DFT results

HoAl₃C₃ (holmium aluminum carbide) [No. 194] by r²SCAN (remark: In frozen waves, with the same functional and other k-points, the mode nearest to the one at 13i cm⁻¹ lies at 5, so that frequency is doubtful) => percent a-axis strain at 1% volumetric strain 0.32, % change in c per 1% change in cell volume 0.37
TiMoN₂ (titanium molybdenum nitride) [No. 123] by r²SCAN => percent a-axis strain at 1% volumetric strain 0.34, % change in c per 1% change in cell volume 0.32